DFT results

formula, space group, theory, unit-cell volume [Å³], number of formula units Z, volume per atom [Å³]
Cs2SrV4O12, P4/mmm, PBEsol, 348.4, 1, 18.34